First-principles data

1. Au2MoO4 (gold molybdenum oxide) in C222: r2SCAN+rVV10 net magnetic moment 0.00 μB per formula unit
2. CsV(SO4)2 in P-3: r2SCAN+U net magnetic moment 2.00 μB per formula unit